Computed values

| Formula | Space group | Theory | Result |
|---|---|---|---|
| MgZn15Si8O32 | C2 | r2SCANh | cell volume 1260 Å³; number of formula units Z 2; volume per atom 11.25 Å³ |
| V2Se5 | I4/mmm | r2SCAN meta-GGA | cell volume 478.1 Å³; number of formula units Z 2 |
| ZrNiSn | P63mc | LAK | unit cell volume (6 atoms) 115.7 Å³ |
| ZrScPd4Zn6 | I4mm | HSE03 | unit-cell volume 380.7 Å³; number of atoms in the cell 24 |
| Ba2AgH6 | Fm-3m | r2SCAN meta-GGA | conventional cell volume (36 atoms) 532.1 Å³ |
| BaAlInSe2Te2 | Ama2 | vdW-DF3-opt1 | volume of the conventional unit cell 919.2 Å³; number of formula units Z 4 |
| TiPtSi | P-62m | MS1 | cell volume V 132.1 Å³; number of formula units Z 3 |
| GaAl2As3 | P3m1 | GFN1-xTB (tight binding) | volume of the unit cell (6 atoms) 134.6 Å³ |
| ZrTiSe4 | P-4m2 | SevenNet-l3i5 (machine-learned potential) | unit cell volume 140.0 Å³; number of formula units Z 1 |
| RaYS2 | R-3m | r2SCAN meta-GGA | conventional cell volume (hexagonal axes) 325.1 Å³; number of formula units Z 3 |
| CaYSe2 | R-3m | r2SCAN+rVV10 | unit cell volume (hexagonal axes) 293.2 Å³; number of formula units Z 3; volume per atom 24.43 Å³ |
| CuZn5 | Pmma | r2SCAN meta-GGA | conventional cell volume 161.2 Å³; number of atoms in the cell 12 |